compound	symmetry	functional	result
Ba3Pb5S8	#160	r²SCAN	conventional cell volume (hexagonal axes, Z = 3) 1412 Å³
MgCdTe2	#115	r²SCAN	unit cell volume 137.9 Å³; number of atoms in the cell 4; volume per atom 34.47 Å³
CoSnCl6	#148	N12	unit-cell volume (hexagonal axes) 546.2 Å³; number of atoms in the cell 24; volume per atom 22.76 Å³
MnFe6Al	#65	r²SCAN	cell volume V 765.4 Å³; number of formula units Z 8